Compound; Symmetry; Functional; Debye characteristic temperature from elastic data [K]
intermetallic TaIr; Cmcm; PET-OMat-S (machine-learned potential); 277.8
intermetallic NbIr₂Co; Amm2; r²SCAN; 443.9
Al4NP2As; Amm2; GGA-PBEsol; 491.4
MgGaVS₃Se; Cm; MACE-MPA-0 (machine-learned potential); 239.1
CsHHfF6; P1; HSE12; 115.9
Ba₂Cu₂S₃O; Fmmm; r²SCAN; 281.1
magnesium lead selenide MgPb₄Se₅; Immm; GGA-PBEsol; 213.0
intermetallic BaIn₂; P6/mmm; r²SCAN; 195.0
yttrium copper sulfide Y₃CuS₆; P1̄; r²SCAN; 313.9
Sc4As3S; Cmmm; GGA-PBEsol; 450.4
zinc aluminum sulfide Zn₅Al₂S₈; I4̄m2; GGA-PBEsol; 368.2